First-principles data

At the optB88-vdW level, Sn3SiC4 (P-43m) shows a unit cell volume of 119.0 Å³ and a number of formula units Z of 1.
According to r2SCAN meta-GGA, RbMo3S3 (P63/m) has a unit cell volume (14 atoms) of 317.2 Å³ and a volume per atom of 22.66 Å³.
At the HSE06 hybrid DFT level, Al2NP (R3m, no. 160) shows a unit cell volume (hexagonal axes) of 179.2 Å³, a number of formula units Z of 3 and a volume per atom of 14.93 Å³.
According to rVV10, PdPtS4 (P2/m, no. 10) has a unit cell volume (6 atoms) of 112.2 Å³.
According to SevenNet-0 (machine-learned potential), Fe5CoPtCu (P4/mmm, no. 123) has a unit cell volume (8 atoms) of 98.84 Å³.
According to DFT-LDA, KAu2Zn3 (P6/mmm) has a unit cell volume (6 atoms) of 113.3 Å³ and a volume per atom of 18.89 Å³.
At the PBE+D3 level, CuBiOTe (P4/nmm, no. 129) shows a unit cell volume (Z = 2) of 156.3 Å³.
At the MACE-MPA-0 (machine-learned potential) level, SnGeSb4Te8 (C2/m, no. 12) shows a unit cell volume of 874.5 Å³ and a number of atoms in the cell of 28.